compound, symmetry, system, functional, remark, result
Ba3AlN3, P63/m, "neutral Al vacancy, 42-atom cell", r2SCAN, doubtful, maximum local spin moment 0.808 Bohr magnetons
W (110)/TiO2-terminated cubic perovskite-structured SrTiO3 (001) interface, -, -, r2SCAN+rVV10, this method failed a lab check: a work of adhesion's change between two substrates, W_sep 2.17 J/m²; interfacial work of adhesion (bounded above by 2γ of the metal) 2.17 J/m²; θ_c 116 deg
wurtz-stannite Cu2MgSiS4(120), -, -, r2SCAN, -, surface energy σ 0.3 J/m²
FeGa, P4/mmm, -, r2SCAN+rVV10, -, E_f -0.1 eV per atom
Cs2WBr4F2, "C2/m, #12", -, r2SCAN+U+rVV10, -, per-atom electron population of the occupied Cs(5p) states 6.0; normalized first moment of the occupied Cs 5p projected density of states about the VBM -7.48 eV; per-atom electron population of the occupied W(5d) states 3.7; normalized first moment of the occupied W 5d projected density of states about the VBM -3.53 eV; per-atom electron population of the occupied Br(4p) states 5.5; normalized first moment of the occupied Br 4p projected density of states about the VBM -2.23 eV
ordered Zr0.5Ti0.5Bi2, "I422, #97", -, r2SCAN+rVV10, -, electric field gradient (EFG) V_zz at zirconium nuclei -3.90 ×10²¹ V/m²; asymmetry parameter η of the Zr EFG tensor 0.00; abs(C_Q) for Zr 16.6 MHz; highest pure quadrupole resonance frequency of zirconium 4.98 MHz; electric field gradient (EFG) V_zz at titanium nuclei -3.04 ×10²¹ V/m²; asymmetry parameter η of the Ti EFG tensor 0.00
InSb3(PO4)6, "Pc, #7", -, r2SCAN, -, electric field gradient (EFG) V_zz at indium nuclei -4.35 ×10²¹ V/m²; asymmetry parameter η of the In EFG tensor 0.87; abs(C_Q) for In 81.2 MHz; highest pure quadrupole resonance frequency of indium 12.7 MHz
Y2ZnS4, "Pnma, #62", "Tm(Y) defect, site 4a at 0 0 0, in the growth that favours it most", r2SCAN with HSE06 band edges, -, formation energy at the VBM for charge state 0 0.01 eV